Simulation summary

r2SCAN+rVV10 run on KNa2Mg2H7 (I4/mmm) finished: n(K 3p) per atom summed over filled states = 6.0, occupied K 3p band centre relative to the VBM = -12.70 eV, n(H 1s) per atom summed over filled states = 1.6, occupied H 1s band centre relative to the VBM = -1.78 eV
r2SCAN run on Tl2Se (P-3m1) finished: frequency of the lowest Γ-point optical mode (negative values denote imaginary frequencies) = 48.22 cm-1
r2SCAN+rVV10 run on Sc7BBr12 (R-3) finished: enthalpy of formation = -1.74 eV/atom
r2SCAN run on FePtNi14 (Amm2) finished: cell length a = 8.152 angstrom, cell length b = 5.003 angstrom, unit cell dimension c = 8.652 angstrom, volumetric mass density = 10.10 g/cm^3, avg. NN distance rNN = 2.466 angstrom
r2SCAN+rVV10 run on Mo0.5W0.5S2 on PtSeS finished: interlayer binding energy per unit area = 16.0 meV Å⁻², van der Waals gap = 3.36 angstrom, interface dipole potential step = -0.0340 eV
SevenNet-0 (machine-learned potential) run on Ni3Al2Bi (P-6m2) finished: frequency of the lowest Γ-point optical mode (negative values denote imaginary frequencies) = 83.37 cm-1
r2SCAN+rVV10 run on C10H11FINO2 (P-1) finished: stiffness matrix element C11 = 25.6 GPa, stiffness matrix element C12 = 8.0 GPa, stiffness matrix element C13 = 7.4 GPa, stiffness matrix element C22 = 15.6 GPa, stiffness matrix element C23 = 7.5 GPa, stiffness matrix element C33 = 24.1 GPa
r2SCAN run on CdGa2O4 (R3m) finished: isotropic shear modulus μ (Hill approximation) = 51.37 GPa, Hill-averaged Young's modulus = 140.5 GPa, elastic tensor component C11 = 266.9 GPa, elastic tensor component C12 = 136.0 GPa, elastic tensor component C13 = 121.6 GPa